DFT results

orthorhombic Fe2Ir5 (Immm) by PBEsol+DMFT (remark: not the ground state) → electronic specific heat coefficient 34.902 mJ/(mol K²)
tetragonal YFeGe(100) slab (I4/mmm), t_film = 4.0 Å by PBEsol+DMFT → electronic specific heat coefficient 27.231 mJ/(mol K²)
Mo3Pt2 (P63/mmc) by PBEsol+DMFT → electronic specific heat coefficient 20.780 mJ/(mol K²)
monoclinic Co8SnGe (C2/m) by PBEsol+DMFT → electronic specific heat coefficient 129.9 mJ/(mol K²)
Pd2Ni4ZnCd5 (I4/mmm), at 6 GPa by PBEsol+DMFT → electronic specific heat coefficient 16.97 mJ/(mol K²)
paramontroseite vanadium dioxide (VO2), (010)-plane biaxial strain: +1.2% by PBEsol+DMFT → electronic specific heat coefficient 28.494 mJ/(mol K²)
rhombohedral Ni4Sn (R-3m), constrained to the Cu4Sn lattice by PBEsol+DMFT → electronic specific heat coefficient 103.85 mJ/(mol K²)
Y2LuFeO (P4/mmm), at 15 GPa by PBEsol+DMFT → electronic specific heat coefficient 49.120 mJ/(mol K²)
monoclinic NiIr2Se4 (C2/m) by PBEsol+DMFT → electronic specific heat coefficient 18.746 mJ/(mol K²)
Hf2Ti2Al3 (P6/mmm) by PBEsol+DMFT → electronic specific heat coefficient 9.716 mJ/(mol K²)
cubic TiCo5 (F-43m), (001)-plane biaxial strain: +0.75% by PBEsol+DMFT → electronic specific heat coefficient 83.04 mJ/(mol K²)
tetragonal Sc2IrRhPt2Zn2 (P-4m2) by PBEsol+DMFT → electronic specific heat coefficient 7.360 mJ/(mol K²)
hexagonal Ti3Mo3Ge2Si (P-62m) by PBEsol+DMFT → electronic specific heat coefficient 21.600 mJ/(mol K²)
trigonal MoRhCo2(11-20) slab (P3m1), t_film = 4.0 Å by PBEsol+DMFT → electronic specific heat coefficient 106.32 mJ/(mol K²)
tetragonal cobalt monoboride (CoB) (I4_1/amd), (001)-plane biaxial strain: -1% by PBEsol+DMFT → electronic specific heat coefficient 4.128 mJ/(mol K²); vs expt.: unstrained CoB (Pnma): Sommerfeld coefficient = 0.66 mJ/(mol K²)
MoV2S6 (R-3), +2.4% uniaxial strain along [11-20] by PBEsol+DMFT → electronic specific heat coefficient 23.031 mJ/(mol K²)